DFT results

DFT-r2SCAN predicts that Ho₉CSb₅O₄ [No. 85] has a PDOS(EF) of holmium 5d orbitals per eV per atom of Ho of 0.061, a PDOS(EF) of carbon 2p orbitals per eV per atom of C of 0.31, a PDOS(EF) of antimony 5s orbitals per eV per atom of Sb of 0.001, a PDOS(EF) of antimony 5p orbitals per eV per atom of Sb of 0.096 and a PDOS(EF) of oxygen 2p orbitals per eV per atom of O of 0.013.

DFT-r2SCAN predicts that HfZr₁₂In₃ [No. 123] has a PDOS(EF) of hafnium 5d orbitals per eV per atom of Hf of 0.76, a PDOS(EF) of zirconium 4d orbitals per eV per atom of Zr of 0.96, a PDOS(EF) of indium 5s orbitals per eV per atom of In of 0.028 and a PDOS(EF) of indium 5p orbitals per eV per atom of In of 0.29.